Calculated properties

SrMoS3 [Pm-3m] was studied in hybrid DFT (HSE06), where its D(E) averaged from about 0.2 eV below to about 0.2 eV above EF equals 0.430 states/eV per atom.